## B2 rhodium aluminide
HSE06 results
cell volume V: 26.14 Å³
number of formula units Z: 1
volume per atom: 13.07 Å³